* Cr$_{2}$ZrTi$_{2}$CO$_{4}$ (No. 44), on the lattice of Cr2ZrTi2CN4: r²SCAN (remark: doubtful) density of states within about 0.2 eV of the Fermi energy 0.451 states/eV per atom, spin polarization ratio near the Fermi energy -0.52 %, highest spin moment of any atom 3.072 μB
* BaLa (No. 164): r²SCAN density of states within about 0.2 eV of the Fermi energy 1.534 states/eV per atom, direction-averaged Drude plasma frequency 2.585 eV, in-plane Drude plasma frequency 2.591 eV, Drude plasma energy ħω_p along the c axis 2.572 eV, orientation-averaged ρλ product 22.69 10⁻¹⁶ Ω m², ab-plane ρ × λ 22.78 10⁻¹⁶ Ω m²